Simulation summary

r²SCAN+rVV10 gives the (100) Cr₃Se₂Te surface in #63 a surface energy σ of 0.71 J/m2.

DFT (r2SCAN) gives the (111) surface of TiTa3Si2 in F222 a surface energy σ of 2.88 J/m2.

r²SCAN+rVV10 predicts that the (101̄0) N₂Sc₃Sn surface in #194 has a surface energy σ of 1.57 J/m2.

DFT (r2SCAN) predicts that the (110) Fe₆Ni₁₆Si₇ G-phase surface has a surface energy σ of 2.10 J/m2.

DFT (r2SCAN) predicts that the (101̄0) Mn₃Mo₂Si surface in #194 has a surface energy σ of 2.37 J/m2.

DFT (r2SCAN) gives the (101) FeNi₂ surface in #139 a surface energy σ of 2.50 J/m2.

DFT (r2SCAN) gives the (110) BaGe₂Ru₂ surface in #70 a surface energy σ of 1.22 J/m2.

hybrid DFT (HSE06) gives the (100) CoRhSi₂Sr surface in #119 (6.0 Å film) (remark: doubtful: it includes the strain energy of another functional's geometry) a surface energy σ of 1.60 J/m2.

r²SCAN+rVV10 predicts that the (0001) BiFI₂ surface in #164 has a surface energy σ of 0.30 J/m2.

DFT (r2SCAN) predicts that the (101) face of tetrarooseveltite (bismuth(III) arsenate) (Bi-terminated, with O beneath) has a surface energy σ of 0.57 J/m2.

DFT-PBEsol gives the (010) surface of Co2Pt2NiAl in C2/m (5.5 Å film) a surface energy σ of 2.40 J/m2.

DFT (r2SCAN) gives the (111) B2 CdSm surface (terminated by half a layer of Cd, with Sm beneath) a surface energy σ of 1.07 J/m2.

MS0 gives the (112̄0) In₂Mg₇ surface in #162 (11.0 Å film) (remark: doubtful: it includes the strain energy of another functional's geometry) a surface energy σ of 0.70 J/m2.

DFT (r2SCAN) predicts that the (110) B₃GeO₇Rb surface in #33 has a surface energy σ of 0.52 J/m2.

r²SCAN+U predicts that the (011̄8) calcite-type chromium(III) borate surface (O-terminated, with CrBO beneath) has a surface energy σ of 1.68 J/m2.

DFT (r2SCAN) predicts that the (110) Ba₃CaSi₂ surface in #72 (terminated by half a layer of Ba, with Ba beneath) has a surface energy σ of 0.67 J/m2.

DFT (r2SCAN) gives the (111) surface of CaCu2Sn2 in P4/nmm a surface energy σ of 0.84 J/m2.

DFT-PBEsol gives the (001) MnN₄Th₂ surface in #139 a surface energy σ of 1.52 J/m2.

DFT (r2SCAN) predicts that the (112) K₁₄O₁₆P₄Se₃ surface in #1 (remark: perhaps lowered by a distortion) has a surface energy σ of 0.29 J/m2.

DFT (r2SCAN) predicts that the (001) Mg₃Ni surface in #136 (no spin) has a surface energy σ of 1.00 J/m2.

DFT (r2SCAN) gives the (100) BaMgSi surface in #62 (Ba-terminated, with Mg beneath) (remark: The ionisation energy lies outside the usual range, so it may be wrong) a surface energy σ of 0.68 J/m2.

vdW-DF2 gives the (112̄0) BaSiSnSrZn₂ surface in #156 (6.7 Å film) (remark: doubtful: it includes the strain energy of another functional's geometry) a surface energy σ of 0.76 J/m2.

DFT (r2SCAN) predicts that the (010) CaHf₂La₃O₁₂Ru₂ surface in #1 has a surface energy σ of 1.35 J/m2.

DFT (r2SCAN) predicts that the (102) LaPd₂Sb₂ surface in #129 has a surface energy σ of 0.86 J/m2.

DFT (r2SCAN) predicts that the (101̄1) Cs₂Ge₃O₉Sn surface in #176 (remark: may be polar) has a surface energy σ of 1.15 J/m2.

MEAM (force field) predicts that the (112̄0) Co₃FeNi₃ surface in #160 (4.9 Å film) has a surface energy σ of 2.07 J/m2.

rMS-RPBEl gives the (112̄0) La₂PdPt surface in #166 (4.2 Å film) (remark: doubtful: it includes the strain energy of another functional's geometry) a surface energy σ of 0.83 J/m2.

DFT (r2SCAN) predicts that the (130) N₄SrTa₂ surface in #63 has a surface energy σ of 1.01 J/m2.

DFT (r2SCAN) gives the (112̄0) HfIr₂Sc₂ surface in #164 (6.7 Å film) a surface energy σ of 1.81 J/m2.

r²SCAN+rVV10 predicts that the (211) Cu₂RhZr surface in #59 has a surface energy σ of 2.24 J/m2.

DFT (r2SCAN) predicts that the (010) surface of Ti3Sn7O20 in Cmmm has a surface energy σ of 1.04 J/m2.

DFT (r2SCAN) predicts that the (100) surface of SrScP in P4/nmm (22.9 Å film) has a surface energy σ of 0.85 J/m2.